DFT results

formula  symmetry  theory  total spin moment [μB/formula unit]
RaCaMo2O8  P-3m1  HSE06 hybrid DFT  0.00